{"compound": "BaAl(BO3)F2", "space_group": "P-62c", "method": "DFT (r2SCAN)", "frequency ω of the strongest infrared-active mode [1/cm]": 1288, "infrared intensity IIR of the strongest IR-active phonon [km/mol]": 1381, "total IR intensity [km/mol]": 4774, "highest polar longitudinal optical phonon frequency [1/cm]": 1384}
{"compound": "Ba2Fe3O8", "space_group": "P-1", "method": "r2SCAN+U and HSE06", "frequency ω of the strongest infrared-active mode [1/cm]": 500, "infrared intensity IIR of the strongest IR-active phonon [km/mol]": 2854, "total IR intensity [km/mol]": 12380, "highest polar longitudinal optical phonon frequency [1/cm]": 723}
{"compound": "Rb3NbS4", "space_group": "Pnma", "method": "r2SCAN+rVV10 and r2SCAN", "frequency ω of the strongest infrared-active mode [1/cm]": 439, "infrared intensity IIR of the strongest IR-active phonon [km/mol]": 454, "total IR intensity [km/mol]": 1583, "highest polar longitudinal optical phonon frequency [1/cm]": 467}
{"compound": "PbIBr", "space_group": "Pnma", "method": "r2SCAN+rVV10 and r2SCAN", "frequency ω of the strongest infrared-active mode [1/cm]": 43, "infrared intensity IIR of the strongest IR-active phonon [km/mol]": 183, "total IR intensity [km/mol]": 460, "highest polar longitudinal optical phonon frequency [1/cm]": 145}
{"compound": "AlCr2VO6", "space_group": "R3", "method": "r2SCAN+U and HSE06", "frequency ω of the strongest infrared-active mode [1/cm]": 530, "infrared intensity IIR of the strongest IR-active phonon [km/mol]": 2955, "total IR intensity [km/mol]": 9095, "highest polar longitudinal optical phonon frequency [1/cm]": 779}
{"compound": "K2NiAs2", "space_group": "Cmcm", "method": "r2SCAN+rVV10 and r2SCAN", "frequency ω of the strongest infrared-active mode [1/cm]": 100, "infrared intensity IIR of the strongest IR-active phonon [km/mol]": 71.5, "total IR intensity [km/mol]": 472, "highest polar longitudinal optical phonon frequency [1/cm]": 337}
{"compound": "SrSiTeO6", "space_group": "P312", "method": "DFT (r2SCAN)", "frequency ω of the strongest infrared-active mode [1/cm]": 569, "infrared intensity IIR of the strongest IR-active phonon [km/mol]": 2952, "total IR intensity [km/mol]": 5966, "highest polar longitudinal optical phonon frequency [1/cm]": 822}
{"compound": "Y2Sc4S9", "space_group": "P-3c1", "method": "DFT (r2SCAN)", "frequency ω of the strongest infrared-active mode [1/cm]": 258, "infrared intensity IIR of the strongest IR-active phonon [km/mol]": 4598, "total IR intensity [km/mol]": 12333, "highest polar longitudinal optical phonon frequency [1/cm]": 392}
{"compound": "C14H20Cl2N2Na2O7S2", "space_group": "C2", "method": "r2SCAN+rVV10 and r2SCAN", "frequency ω of the strongest infrared-active mode [1/cm]": 3473, "infrared intensity IIR of the strongest IR-active phonon [km/mol]": 3992, "total IR intensity [km/mol]": 14187, "highest polar longitudinal optical phonon frequency [1/cm]": 3689}
{"compound": "Ca2VO3(AsO4)", "space_group": "Cm", "method": "DFT (r2SCAN)", "frequency ω of the strongest infrared-active mode [1/cm]": 840, "infrared intensity IIR of the strongest IR-active phonon [km/mol]": 1846, "total IR intensity [km/mol]": 8513, "highest polar longitudinal optical phonon frequency [1/cm]": 992}
{"compound": "ScSbO3", "space_group": "R3m", "method": "DFT (r2SCAN)", "frequency ω of the strongest infrared-active mode [1/cm]": 523, "infrared intensity IIR of the strongest IR-active phonon [km/mol]": 2187, "total IR intensity [km/mol]": 4769, "highest polar longitudinal optical phonon frequency [1/cm]": 705}
{"compound": "K2ZnTe2", "space_group": "Ibam", "method": "r2SCAN+rVV10 and r2SCAN", "frequency ω of the strongest infrared-active mode [1/cm]": 146, "infrared intensity IIR of the strongest IR-active phonon [km/mol]": 196, "total IR intensity [km/mol]": 553, "highest polar longitudinal optical phonon frequency [1/cm]": 185}